cubic Y2O3, F–Si complex (FO–SiY)
functional: HSE06 hybrid DFT
(-/2-) thermodynamic transition level above the valence band edge: 5.32 eV
(-/2-) thermodynamic transition level below the conduction band edge: 0.34 eV

In2Hf2O7 (space group No. 12)
functional: SevenNet-l3i5 (machine-learned potential)
formation energy from the elements: -2.53 eV atom⁻¹

P63/mmc Lu(10-11) on Cmc21 Ag2GeS3(100)
functional: r2SCAN+rVV10 with HSE06 band edges
remark: this method failed a lab check: a barrier's change between two metals on one substrate
n-type Schottky barrier height: 0.538 eV
p-type Schottky barrier height: 1.08 eV

La5Si3 on Si(001), with segregated N
functional: r2SCAN meta-GGA
interfacial energy: -0.40 J m⁻²